Task: estimate the r2SCAN+rVV10 result for R-3m PtCoO2(01-12) on P63/mmc Hf(0001).
Answer: W_sep 4.68 J m-2, shortest interatomic distance across the interface 2.16 Å and contact potential difference V_CPD 0.40 eV

Task: estimate the r2SCAN+rVV10 result for Ge4As2Te7(0001) (R-3m) grown on Cr2O3(0001) (R-3c).
Answer: W_sep 0.57 J m-2 and shortest interatomic distance across the interface 2.72 Å

Task: estimate the r2SCAN+rVV10 result for P-6m2 NbN(10-10) on Fm-3m Ni(111).
Answer: W_sep 3.28 J m-2, shortest interatomic distance across the interface 1.87 Å and contact potential difference V_CPD 0.53 eV

Task: estimate the r2SCAN+rVV10 result for GeSb2Te4(0001) (R-3m) grown on Ca2SnO4(010) (Pbam).
Answer: W_sep 0.46 J m-2, shortest interatomic distance across the interface 2.15 Å and interface dipole 1.16 eV

Q: What does r2SCAN+rVV10 give for AlB2(0001) (P6/mmm) grown on Cu(111) (Fm-3m), coincidence cell 2?
A: The W_sep is 3.36 J m-2, the shortest interatomic distance across the interface is 2.05 Å and the contact potential difference V_CPD is 1.11 eV.

Task: estimate the r2SCAN+rVV10 result for TlBiS2(10-14) (R-3m) grown on PbS(100) (Fm-3m).
Answer: W_sep 0.728 J m-2, shortest interatomic distance across the interface 2.88 Å and interface dipole -0.128 eV

Task: estimate the r2SCAN+rVV10 result for TiAl3(112) (I4/mmm) grown on MoN(11-20) (P63mc).
Answer: W_sep 3.64 J m-2, shortest interatomic distance across the interface 2.05 Å and contact potential difference V_CPD 0.105 eV

Task: estimate the r2SCAN+rVV10 result for LaSn3(110) (Pm-3m) grown on BaTiO3(11-20) (R3m) (remark: this method failed a lab check: work of separation).
Answer: W_sep 1.25 J m-2

Q: What does r2SCAN+rVV10 give for Ir2Si(001) (Pnma) grown on Ir(110) (Fm-3m)?
A: The W_sep is 5.55 J m-2, the shortest interatomic distance across the interface is 2.46 Å and the contact potential difference V_CPD is -0.0893 eV.

Task: estimate the r2SCAN+rVV10 result for the B-ended ZrB2(0001)/Sr(111) interface.
Answer: W_sep 3.53 J m-2, work of adhesion (lesser of the work of separation and twice the metal surface energy) 0.86 J m-2, contact angle 0 ° and interface spacing 2.18 Å

Q: What does r2SCAN+rVV10 give for Ti5Si3(0001) (P63/mcm) grown on TiSi2(010) (Fddd)?
A: The W_sep is 3.67 J m-2, the shortest interatomic distance across the interface is 2.13 Å and the contact potential difference V_CPD is -1.48 eV.

Task: estimate the r2SCAN+rVV10 result for ErSb(100) (Fm-3m) grown on Ge(100) (Fd-3m) (remark: this method failed a lab check: work of separation).
Answer: W_sep 1.24 J m-2